Computed values

We ran r²SCAN+U on Fe$_{7}$(BF$_{4}$)F$_{20}$ (P1) and found that its net magnetic moment μ is 0.16 μ_B/atom. When Ca$_{4}$N$_{2}$Se (Cmcm) is calculated with TASK, the theoretical minimum direct energy gap is 2.368 eV. We ran HSE06 + SOC on valence-band holes in yttrium fluoride (P6$_{3}$/m) and found that its S at carrier concentration 1e+18 cm⁻³ and T = 300 K is 703 μV/K, its S at carrier concentration 1e+19 cm⁻³ and T = 300 K is 505 μV/K, its S at carrier concentration 1e+20 cm⁻³ and T = 300 K is 308 μV/K and its S at carrier concentration 1e+21 cm⁻³ and T = 300 K is 121 μV/K. When VWSe2S2 (P-6m2) is calculated with r²SCAN+rVV10, the average phonon frequency is 239 cm-1, the Debye temperature θ$_{D}$ from the average phonon frequency is 459 K, the largest phonon band gap is 36 cm-1, the zero-point vibrational energy is 44.5 meV per atom and the c$_{v}$ at 298 K is 0.289 kJ/(kg K). When GaPaI6 (C2/m) is calculated with r²SCAN+rVV10, the closest Pa–I contact distance is 2.93 Å and the closest Ga–I contact distance is 3.14 Å. When anti-ThCr2Si2-type Dy$_{2}$BiO$_{2}$ is calculated with DFT (r2SCAN), the ε$_{2}$^inter(0.5 eV) is 11, the ε$_{2}$^inter(0.75 eV) is 2.3, the ε$_{2}$^inter(1 eV) is 0.89, the ε$_{2}$^inter(1.25 eV) is 0.41, the ε$_{2}$^inter(1.5 eV) is 0.22 and the ε$_{2}$^inter(2 eV) is 0.15. When N on the Te site (N$_\text{Te}$) in Cu$_{2}$HgSiTe$_{3}$Se (Cm) (4b position, fractional coordinates 0.13, 0.23, 0.76, optimal growth conditions for forming the defect) is calculated with r²SCAN+rVV10 with HSE06 band edges, the defect formation energy at the valence band maximum (q = 0) is 3.62 eV and the defect formation energy at the valence band maximum (q = -1) is 3.65 eV. When P2/c InTaO4(110) on Immm CsS(101) is calculated with r²SCAN+rVV10 with HSE06 band edges, the band offset VBM(InTaO$_{4}$) − VBM(CsS) is -2.60 eV and the band offset CBM(InTaO$_{4}$) − CBM(CsS) is 0.0548 eV.